First-principles data

With r2SCAN meta-GGA, we obtain for Y3Fe8Ni (space group R-3m) a resistivity times mean free path along worst axis of 25.2 ×10⁻¹⁶ Ω m² and a spin polarisation of current of 24 %.
Calculations on Ga<sub>3</sub>Ir<sub>2</sub>Sr (space group Cmcm) with r2SCAN meta-GGA yield a resistivity times mean free path along worst axis of 23.1 ×10⁻¹⁶ Ω m².
With r2SCAN meta-GGA, we obtain for Rh<sub>4</sub>YP<sub>2</sub> (space group P4<sub>2</sub>/mnm) a resistivity times mean free path along worst axis of 18.3 ×10⁻¹⁶ Ω m².
Calculations on Sn<sub>3</sub>GaPd (space group C2/m) with r2SCAN meta-GGA yield a resistivity times mean free path along worst axis of 27.6 ×10⁻¹⁶ Ω m².
Calculations on SnTi<sub>4</sub>C<sub>2</sub>Te (space group P-6m2) with r2SCAN meta-GGA yield a resistivity times mean free path along worst axis of 48.2 ×10⁻¹⁶ Ω m².
With r2SCAN meta-GGA, we obtain for Pd<sub>6</sub>VZr (space group P4/mmm) a resistivity times mean free path along worst axis of 27.2 ×10⁻¹⁶ Ω m² and a spin polarisation of current of 3 %.
Calculations on CaLa2Pt (space group R3m) with r2SCAN meta-GGA yield a resistivity times mean free path along worst axis of 71.9 ×10⁻¹⁶ Ω m² and a spin polarisation of current of 11 %.
With r2SCAN meta-GGA, we obtain for γ-CuTi-type AgZr a resistivity times mean free path along worst axis of 26.1 ×10⁻¹⁶ Ω m².
Calculations on VNiTaS<sub>4</sub> (space group Imma) with r2SCAN meta-GGA yield a resistivity times mean free path along worst axis of 62.7 ×10⁻¹⁶ Ω m² and a spin polarisation of current of 1 %.
Calculations on MoRhCu (space group Imm2) with r2SCAN meta-GGA yield a resistivity times mean free path along worst axis of 15.7 ×10⁻¹⁶ Ω m².
Calculations on Ni (space group P63/mmc) with r2SCAN meta-GGA yield a resistivity times mean free path along worst axis of 6.08 ×10⁻¹⁶ Ω m² and a spin polarisation of current of 40 %.
With r2SCAN meta-GGA, we obtain for Ir<sub>3</sub>SrGe<sub>2</sub> (space group P6/mmm) a resistivity times mean free path along worst axis of 30.5 ×10⁻¹⁶ Ω m².
With r2SCAN meta-GGA, we obtain for MgPd2CuGa2 (space group P-3m1) a resistivity times mean free path along worst axis of 9.59 ×10⁻¹⁶ Ω m².
Calculations on IrNi<sub>4</sub>Y<sub>2</sub>Ge<sub>3</sub> (space group P-4m2) with r2SCAN meta-GGA yield a resistivity times mean free path along worst axis of 26.4 ×10⁻¹⁶ Ω m².
With r2SCAN meta-GGA, we obtain for Pr4Mn2As5 (space group P-3m1) a resistivity times mean free path along worst axis of 111 ×10⁻¹⁶ Ω m².
With r2SCAN meta-GGA, we obtain for BiPd<sub>6</sub>Li (space group P4/mmm) a resistivity times mean free path along worst axis of 16.3 ×10⁻¹⁶ Ω m².
Calculations on ordered FeRu<sub>2</sub>Ga<sub>0.5</sub>Al<sub>0.5</sub> (space group P4/mmm) with r2SCAN meta-GGA yield a resistivity times mean free path along worst axis of 14.2 ×10⁻¹⁶ Ω m².
With r2SCAN meta-GGA, we obtain for NiGa2Al6 (space group P-62m) a resistivity times mean free path along worst axis of 21.4 ×10⁻¹⁶ Ω m².
With r2SCAN meta-GGA, we obtain for Pt<sub>4</sub>BaB (space group Pnma) a resistivity times mean free path along worst axis of 57.7 ×10⁻¹⁶ Ω m².
Calculations on SnPdTi<sub>2</sub> (space group P4/mmm) with r2SCAN meta-GGA yield a resistivity times mean free path along worst axis of 19.7 ×10⁻¹⁶ Ω m² and a spin polarisation of current of -6 %.
Calculations on ZnCo<sub>2</sub>Ti<sub>5</sub>Zr<sub>2</sub> (space group P4/mbm) with r2SCAN meta-GGA yield a resistivity times mean free path along worst axis of 30.2 ×10⁻¹⁶ Ω m² and a spin polarisation of current of -3 %.
With r2SCAN+rVV10, we obtain for Ag<sub>3</sub>Te<sub>2</sub> (space group P4mm) a resistivity times mean free path along worst axis of 29.4 ×10⁻¹⁶ Ω m².
With r2SCAN meta-GGA, we obtain for Cu<sub>3</sub>CaSe<sub>3</sub> (space group R-3) a resistivity times mean free path along worst axis of 43.0 ×10⁻¹⁶ Ω m².
With r2SCAN+rVV10, we obtain for CuTeSe<sub>3</sub> (space group P-1) a resistivity times mean free path along worst axis of 147 ×10⁻¹⁶ Ω m².
With r2SCAN meta-GGA, we obtain for ZnPt<sub>3</sub>Sc<sub>3</sub> (space group Cmcm) a resistivity times mean free path along worst axis of 40.7 ×10⁻¹⁶ Ω m².
Calculations on Zn<sub>4</sub>Cu<sub>5</sub>Pt (space group C2/m) with r2SCAN meta-GGA yield a resistivity times mean free path along worst axis of 10.1 ×10⁻¹⁶ Ω m².
With r2SCAN meta-GGA, we obtain for Ga<sub>2</sub>PdLa<sub>6</sub> (space group P-62m) a resistivity times mean free path along worst axis of 48.1 ×10⁻¹⁶ Ω m².
With r2SCAN meta-GGA, we obtain for ScMg2Au2 (space group Pmmn) a resistivity times mean free path along worst axis of 19.1 ×10⁻¹⁶ Ω m².
With r2SCAN meta-GGA, we obtain for CrNiB3 (space group Cmcm) a resistivity times mean free path along worst axis of 111 ×10⁻¹⁶ Ω m².
With r2SCAN meta-GGA, we obtain for ZnNi<sub>4</sub>Mn (space group C2/m) a resistivity times mean free path along worst axis of 12.0 ×10⁻¹⁶ Ω m² and a spin polarisation of current of 68 %.
Calculations on Cu2TaSe4 (space group P-42m) with r2SCAN+rVV10 yield a resistivity times mean free path along worst axis of 42.5 ×10⁻¹⁶ Ω m² and a spin polarisation of current of -38 %.
With r2SCAN meta-GGA, we obtain for Y3Ni3Al8 (space group C2/m) a resistivity times mean free path along worst axis of 34.1 ×10⁻¹⁶ Ω m².